## cubic MnRuCoGa [F-43m, No. 216]
PET-OMat-S (machine-learned potential) results
unit-cell volume: 201.6 Å³
number of formula units Z: 4

## orthorhombic Cu2CdSiTe4 [Pmn21, No. 31]
SevenNet-l3i5+D3(BJ) (machine-learned potential) results
unit cell volume (Z = 2): 437.1 Å³

## Na2BaFeO5 [P4/nmm]
r2SCAN+U results
unit cell volume (18 atoms): 241.4 Å³

## trigonal In2CF2 [P-3m1, No. 164]
DFT (PBEsol) results
unit cell volume: 65.47 Å³
number of formula units Z: 1
volume per atom: 13.09 Å³

## trigonal BaCa2ZnSi2O8 [P-3m1, No. 164]
DFT (r2SCAN) results
unit cell volume: 175.5 Å³
number of formula units Z: 1
volume per atom: 12.53 Å³

## orthorhombic CoNiB2 [Amm2, No. 38]
DFT (PBEsol) results
unit cell volume (8 atoms): 61.65 Å³
volume per atom: 7.706 Å³

## tetragonal NbTaC2 [P4/mmm, No. 123]
DFT (PBE) results
unit cell volume (4 atoms): 44.91 Å³
volume per atom: 11.23 Å³

## monoclinic Cs3DyY2Se6 [C2/m, No. 12]
r2SCAN+rVV10 results
unit-cell volume (24 atoms): 765.8 Å³

## SrMg2Ta2O8 [R3m]
r2SCAN-L results
unit-cell volume (hexagonal axes): 543.6 Å³
number of atoms in the cell: 39
volume per atom: 13.94 Å³

## tetragonal Zr2PdAuCu2In2 [P-4m2, No. 115]
HSE12s results
conventional cell volume (Z = 1): 140.7 Å³

## cubic AlV4S8 [F-43m, No. 216]
DFT (r2SCAN) results
conventional cell volume: 913.1 Å³
number of formula units Z: 4

## monoclinic BaLaNbVO6 [Pc, No. 7]
DFT (r2SCAN) results
unit cell volume (Z = 2): 262.0 Å³

## orthorhombic Mg6Au5 [Immm, No. 71]
DFT (r2SCAN) results
cell volume (22 atoms): 409.9 Å³

## GaAlN2 [P3m1]
PET-MAD-S 1.6 (machine-learned potential) results
cell volume: 43.62 Å³
number of atoms in the cell: 4

## Zn2SSe [R3m]
DFT (PBE) results
unit cell volume (hexagonal axes): 260.6 Å³
number of formula units Z: 3

## rhombohedral PdRhO2 [R-3m, No. 166]
DFT (PBE) results
unit cell volume (hexagonal axes): 148.2 Å³
number of formula units Z: 3
volume per atom: 12.35 Å³

## rhombohedral CaCrF6 [R-3, No. 148]
hybrid DFT (HSE06) results
unit cell volume (hexagonal axes, Z = 3): 392.4 Å³

## tetragonal Pm3S4 [I-42d, No. 122]
r2SCAN+rVV10 results
conventional cell volume: 616.6 Å³
number of atoms in the cell: 28

## LiRhPdAs [P4/nmm]
DFT (r2SCAN) results
unit cell volume (8 atoms): 108.5 Å³

## cubic Ti3InO [Pm-3m, No. 221]
DFT (r2SCAN) results
conventional cell volume: 74.23 Å³
number of formula units Z: 1

## cubic Fr2TlAgI6 [Fm-3m, No. 225]
r2SCAN+rVV10 results
conventional cell volume (Z = 4): 1684 Å³

## rhombohedral KTlO2 [R-3m, No. 166]
PW91 results
volume of the unit cell (hexagonal axes, Z = 3): 198.6 Å³
volume per atom: 16.55 Å³

## monoclinic Ca2Os3B5 [C2, No. 5]
DFT (r2SCAN) results
volume of the unit cell: 279.4 Å³
number of atoms in the cell: 20

## NaNi4Sb12 [Im-3]
DFT (PBEsol) results
unit-cell volume (Z = 2): 769.9 Å³

## In6SbPTe4 [C2/m]
SevenNet-l3i5 (machine-learned potential) results
volume of the unit cell (Z = 2): 689.3 Å³

## tetragonal Ti2RhNiAg2Al2 [P4mm, No. 99]
DFT (r2SCAN) results
conventional cell volume (Z = 1): 120.7 Å³
volume per atom: 15.09 Å³

## triclinic PbCu2MnCl8 [P-1, No. 2]
r2SCAN+U+rVV10 results
conventional cell volume: 287.2 Å³
number of formula units Z: 1
volume per atom: 23.93 Å³

## Ti5Mo3 [C2/m]
DFT (r2SCAN) results
cell volume: 261.1 Å³
number of atoms in the cell: 16

## tetragonal CdHgSnGeAs4 [I-4, No. 82]
MS1 results
unit cell volume (16 atoms): 430.5 Å³
volume per atom: 26.90 Å³

## cubic La6Sn2CN [Fm-3m, No. 225]
DFT (r2SCAN) results
volume of the conventional unit cell: 1102 Å³
number of atoms in the cell: 40
volume per atom: 27.56 Å³

## γ-Ge3N4 [Fd-3m]
r2SCAN+D4 results
unit cell volume (56 atoms): 549.9 Å³
volume per atom: 9.820 Å³

## triclinic Ba10Y5Cu15O34 [P-1, No. 2]
DFT (r2SCAN) results
conventional cell volume (64 atoms): 867.8 Å³
volume per atom: 13.56 Å³